crystal & symmetry & theory & result \\
\hline
kesterite-type Cu$_2$GeTe$_4$Zn & - & SCAN+rVV10 & unit cell volume 423.6 Å³; number of atoms in the cell 16 \\
Mg5Bi2 & C2/c & r2SCAN+rVV10 & cell volume V 701.1 Å³; number of atoms in the cell 28; volume per atom 25.04 Å³ \\